Calculated properties

Sr7Zr(BO3)6 (space group R-3) | r2SCAN | electron Frohlich coupling 5.11 | electron polaron binding 301 meV | hole Frohlich coupling 12.4 | mean longitudinal polar phonon 54 meV
Cd2ZnSe2S (space group Cmc21) | r²SCAN+rVV10 and r²SCAN | electron Frohlich coupling 0.450 | electron polaron binding 13 meV | electron polaron mass 0.14 m_e | hole Frohlich coupling 1.03 | hole polaron binding 31 meV | mean longitudinal polar phonon 30 meV
Cs2Al2As2O7 (space group Imm2) | r2SCAN | electron Frohlich coupling 4.80 | electron polaron binding 173 meV | hole Frohlich coupling 11.8 | mean longitudinal polar phonon 34 meV
Sb2O2(SO4) (space group P21212) | r²SCAN+rVV10 and r²SCAN | electron Frohlich coupling 3.61 | electron polaron binding 177 meV | electron polaron mass 2.5 m_e | mean longitudinal polar phonon 47 meV
14H-SiC (space group P3m1) | r2SCAN | electron Frohlich coupling 0.459 | electron polaron binding 56 meV | electron polaron mass 0.58 m_e
Sr2YAg5S6 (space group C2/m) | r2SCAN | electron Frohlich coupling 1.35 | electron polaron binding 39 meV | electron polaron mass 0.59 m_e | mean longitudinal polar phonon 28 meV
Zn2Ge3O8 (space group C2/m) | r2SCAN | electron Frohlich coupling 1.34 | electron polaron binding 99 meV | electron polaron mass 0.37 m_e | hole Frohlich coupling 3.92 | hole polaron binding 301 meV | mean longitudinal polar phonon 73 meV
Mg4CdS5 (space group P3m1) | r2SCAN | electron Frohlich coupling 1.20 | electron polaron binding 59 meV | mean longitudinal polar phonon 48 meV
CaInAlF6 (space group P312) | r2SCAN | electron Frohlich coupling 8.20 | hole Frohlich coupling 11.4 | mean longitudinal polar phonon 30 meV
CsK2AuO2 (space group Pnma) | r2SCAN | electron Frohlich coupling 5.34 | electron polaron binding 157 meV | hole Frohlich coupling 13.6 | mean longitudinal polar phonon 27 meV
Mg2Ga2Se3S2 (space group P-3m1) | r²SCAN+rVV10 and r²SCAN | electron Frohlich coupling 0.601 | electron polaron binding 21 meV | electron polaron mass 0.19 m_e | mean longitudinal polar phonon 35 meV
AgAlTe2 (space group I-42d) | r²SCAN+rVV10 and r²SCAN | electron Frohlich coupling 0.207 | electron polaron binding 6.2 meV | electron polaron mass 0.15 m_e | hole Frohlich coupling 0.357 | hole polaron binding 11 meV | hole polaron mass 0.38 m_e